* Zn2Y3Ca2N5 in I4/mmm: r2SCAN meta-GGA hyperbolic window width ΔE 0.34 eV, CIELAB chroma 6, CIE L* 54, CIE a* 0.00, b* -6, lowest plasma energy ħω_p over all polarisations 0.84 eV